{"compound": "CdSiN2", "space_group": "Pna21, No. 33", "system": "holes", "method": "HSE06 with spin–orbit coupling", "thermopower at 600 K for a doping level of 1e+18 cm⁻³ [μV K⁻¹]": 697, "thermopower at 600 K for a doping level of 1e+19 cm⁻³ [μV K⁻¹]": 499, "thermopower at 600 K for a doping level of 1e+20 cm⁻³ [μV K⁻¹]": 304, "thermopower at 600 K for a doping level of 1e+21 cm⁻³ [μV K⁻¹]": 132}
{"compound": "Na4OBr2", "space_group": "I4/mmm, No. 139", "system": "conduction electrons", "method": "HSE06 with spin–orbit coupling", "thermopower at 600 K for a doping level of 1e+18 cm⁻³ [μV K⁻¹]": -444, "thermopower at 600 K for a doping level of 1e+19 cm⁻³ [μV K⁻¹]": -250, "thermopower at 600 K for a doping level of 1e+20 cm⁻³ [μV K⁻¹]": -91}
{"compound": "ScGe2TaO8", "space_group": "I-4m2, No. 119", "system": "conduction electrons", "method": "r²SCAN with spin–orbit coupling", "thermopower at 600 K for a doping level of 1e+18 cm⁻³ [μV K⁻¹]": -740, "thermopower at 600 K for a doping level of 1e+19 cm⁻³ [μV K⁻¹]": -541, "thermopower at 600 K for a doping level of 1e+20 cm⁻³ [μV K⁻¹]": -345, "thermopower at 600 K for a doping level of 1e+21 cm⁻³ [μV K⁻¹]": -160}
{"compound": "cubic Hf3N4", "space_group": "I-43d", "system": "electrons", "method": "HSE06 with spin–orbit coupling", "thermopower at 600 K for a doping level of 1e+18 cm⁻³ [μV K⁻¹]": -523, "thermopower at 600 K for a doping level of 1e+19 cm⁻³ [μV K⁻¹]": -326, "thermopower at 600 K for a doping level of 1e+20 cm⁻³ [μV K⁻¹]": -146, "thermopower at 600 K for a doping level of 1e+21 cm⁻³ [μV K⁻¹]": -42}
{"compound": "InGaSnF6", "space_group": "P3m1", "system": "electrons", "method": "r²SCAN with spin–orbit coupling", "thermopower at 600 K for a doping level of 1e+18 cm⁻³ [μV K⁻¹]": -572, "thermopower at 600 K for a doping level of 1e+19 cm⁻³ [μV K⁻¹]": -376, "thermopower at 600 K for a doping level of 1e+20 cm⁻³ [μV K⁻¹]": -199, "thermopower at 600 K for a doping level of 1e+21 cm⁻³ [μV K⁻¹]": -86}
{"compound": "Rb2Pd(NO2)2Cl2", "space_group": "Cmce, No. 64", "system": "holes", "method": "r²SCAN with spin–orbit coupling", "thermopower at 600 K for a doping level of 1e+18 cm⁻³ [μV K⁻¹]": 755, "thermopower at 600 K for a doping level of 1e+19 cm⁻³ [μV K⁻¹]": 556, "thermopower at 600 K for a doping level of 1e+20 cm⁻³ [μV K⁻¹]": 357, "thermopower at 600 K for a doping level of 1e+21 cm⁻³ [μV K⁻¹]": 148}
{"compound": "2H-silver gallium oxide", "system": "holes", "method": "HSE06 with spin–orbit coupling", "thermopower at 600 K for a doping level of 1e+18 cm⁻³ [μV K⁻¹]": 819, "thermopower at 600 K for a doping level of 1e+19 cm⁻³ [μV K⁻¹]": 621, "thermopower at 600 K for a doping level of 1e+20 cm⁻³ [μV K⁻¹]": 423, "thermopower at 600 K for a doping level of 1e+21 cm⁻³ [μV K⁻¹]": 227}
{"compound": "InMo3Se3", "space_group": "P63/m, No. 176", "system": "conduction electrons", "method": "r²SCAN with spin–orbit coupling", "remark": "The undoped crystal's own electrons and holes change the coefficient by 10 μV/K or more up to 10²⁰ per cm³ at 300 K, up to 10²⁰ at 600 K and up to 10²¹ at 900 K, and the second set's often at heavier doping and lower temperature too. Those values, of which some even have their sign reversed, hang on the overlap, and on giving electrons and holes the same relaxation time. r2SCAN can close a real gap. HSE06 gives these bands no gap", "thermopower at 600 K for a doping level of 1e+18 cm⁻³ [μV K⁻¹]": 1, "thermopower at 600 K for a doping level of 1e+19 cm⁻³ [μV K⁻¹]": 0, "thermopower at 600 K for a doping level of 1e+21 cm⁻³ [μV K⁻¹]": -14}